Calculated properties

Calculations on CuSbS2 (Pnma) with r2SCAN with independent particles and HSE06's gap, at long wavelengths yield an IPA birefringence Δn(0) in the static limit of 0.157 and an index of refraction n(λ → ∞) at the independent-particle level of 3.34.